Simulation summary

DFT-r2SCAN run on Sc2ZrCo3 [P-3m1] finished: atomic volume = 15.8 Å³ per atom
DFT-r2SCAN run on MnPd6Cu5 [Cmmm, no. 65] finished: elastic stiffness constant C44 = 103 GPa, elastic stiffness constant C55 = 102 GPa, elastic stiffness constant C66 = 17.2 GPa
DFT-r2SCAN run on Rh3Al4 [R-3m, no. 166] finished: Fermi-level DOS projected onto Rh 4d orbitals (per eV per Rh atom) = 0.52, Fermi-level DOS projected onto Al 3p orbitals (per eV per Al atom) = 0.33
r²SCAN with HSE06 band edges run on Y2Hf2O5Se2 [I4/mmm, no. 139], V(O) defect, on the 8g position, fractional coordinates 0, 0.5, 0.1 (remark: further charges may be stable) finished: (2+/+) level relative to the valence band maximum = 0.80 eV, (2+/+) level's depth below the conduction band minimum = 2.30 eV, (+/0) level relative to the valence band maximum = 1.38 eV, (+/0) level's depth below the conduction band minimum = 1.72 eV